Cd2Mg6S5Te3 (space group P3m1), -0.5% biaxial strain in the (0001) plane
functional: HSE
lattice constant a: 4.217 Å
c: 27.93 Å
mass per unit volume: 3.528 g/cm³
average nearest-neighbour interatomic distance: 2.545 Å
shortest Mg–neighbor distance in the first coordination shell: 2.436 Å
distance from magnesium to the furthest atom in its first coordination sphere: 2.794 Å